Computed values

[hybrid DFT (HSE06)] intermetallic Li2WPd9 [P4/mmm]: unit cell volume = 175.8 Å³, number of atoms in the cell = 12
[SevenNet-0 (machine-learned potential)] orthorhombic perovskite lanthanum indium oxide: unit cell volume (20 atoms) = 289.7 Å³
[SevenNet-0 (machine-learned potential)] Rb2K3LiO2Te [Pmm2]: unit cell volume (Z = 1) = 275.7 Å³, volume per atom = 30.63 Å³
[SCAN+rVV10] MoTeSe [Pmn21]: unit cell volume (Z = 2) = 125.9 Å³, volume per atom = 20.99 Å³
[DFT (r2SCAN)] intermetallic Ta2Ru3 [C2/m]: unit cell volume (20 atoms) = 306.4 Å³, volume per atom = 15.32 Å³
[DFT (r2SCAN)] delta-titanium mononitride: unit cell volume = 76.21 Å³, number of atoms in the cell = 8
[DFT (r2SCAN)] AgIn(SeO4)2 [C2/m]: unit cell volume = 350.2 Å³, number of formula units Z = 2
[PET-OMat-S (machine-learned potential)] Al2GaSb2As [P3m1]: unit cell volume = 169.0 Å³, number of atoms in the cell = 6
[DFT-PBEsol] TaWCN [P31m]: unit cell volume = 126.4 Å³, number of atoms in the cell = 12
[DFT (r2SCAN)] Zn3Sn2Ge5P6 [I-43m]: unit cell volume = 1410 Å³, number of atoms in the cell = 64, volume per atom = 22.03 Å³
[r2SCAN+U] LiYVWO6 [P21]: unit cell volume = 226.0 Å³, number of atoms in the cell = 20
[DFT (r2SCAN)] intermetallic U3Rh2AuZn3 [P-62m]: unit cell volume (9 atoms) = 175.0 Å³, volume per atom = 19.44 Å³
[DFT (r2SCAN)] Rb2VCl3F [Immm] (remark: not the ground state): unit cell volume (14 atoms) = 352.7 Å³
[PET-OMat-S (machine-learned potential)] Pb2STe [Cm]: unit cell volume = 1001 Å³, number of formula units Z = 8
[r2SCAN+rVV10] Li6ZnGeSi2Te2Se8 [C2]: unit cell volume = 951.2 Å³, number of atoms in the cell = 40, volume per atom = 23.78 Å³
[PET-OMat-S (machine-learned potential)] FeCo2CSn [P4/mmm]: unit cell volume = 56.41 Å³, number of formula units Z = 1, volume per atom = 11.28 Å³
[r2SCAN+rVV10] CdHfBr6 [P-31c]: unit cell volume (16 atoms) = 492.2 Å³, volume per atom = 30.76 Å³
[DFT (r2SCAN)] cobalt metal (Co) [Fm-3m]: unit cell volume (4 atoms) = 43.33 Å³
[DFT (r2SCAN)] calcium manganese oxide (Ca2Mn3O8) [C2/m]: unit cell volume = 300.0 Å³, number of formula units Z = 2
[DFT (r2SCAN)] K4AgNp3O12 [Im-3m]: unit cell volume = 630.4 Å³, number of atoms in the cell = 40, volume per atom = 15.76 Å³
[hybrid DFT (HSE06)] intermetallic CoPt2Cu [P4/mmm]: unit cell volume (Z = 1) = 55.69 Å³, volume per atom = 13.92 Å³
[MACE-MPA-0 (machine-learned potential)] ordered Sn0.25Si0.25Ge0.5 [R3m]: unit cell volume (hexagonal axes) = 303.2 Å³, number of atoms in the cell = 12
[r2SCAN+U] alpha-cobalt(II) pyrophosphate [P21/c]: unit cell volume (44 atoms) = 487.1 Å³
[DFT (r2SCAN)] potassium thallium bromide (KTlBr2) [P-3m1]: unit cell volume = 147.0 Å³, number of formula units Z = 1, volume per atom = 36.75 Å³
[DFT-PBE] rock-salt zirconium monoarsenide: unit cell volume (8 atoms) = 163.4 Å³
[DFT (r2SCAN)] Ni4Si3P [Pm]: unit cell volume = 95.44 Å³, number of formula units Z = 1
[DFT (LDA)] titania (TiO2) [P6222]: unit cell volume = 172.4 Å³, number of atoms in the cell = 9
[r2SCAN+rVV10] Fr2PaI6 [Fm-3m]: unit cell volume (36 atoms) = 1696 Å³
[MACE-MPA-0 (machine-learned potential)] hafnium zirconium sulfide (HfZr3S8) [R-3m]: unit cell volume (hexagonal axes) = 664.2 Å³, number of formula units Z = 3
[DFT (r2SCAN)] titanium germanide (TiGe) [Fm-3m]: unit cell volume = 138.7 Å³, number of atoms in the cell = 8
[DFT-PBEsol] BaCaS2O8 [R-3]: unit cell volume (hexagonal axes) = 494.0 Å³, number of formula units Z = 3
[DFT-PBEsol] HfNbTi2O8 [Pmmm]: unit cell volume (Z = 1) = 134.3 Å³